KZn4Sb3O12 (R3)
functional: DFT-HSE06
ε<sub>∞</sub>: 3.50
optical index n: 1.87
birefringence δ: 0.019
sub-bandgap reflectance: 0.092
electronic polarizability: 27.2 Å³ per formula unit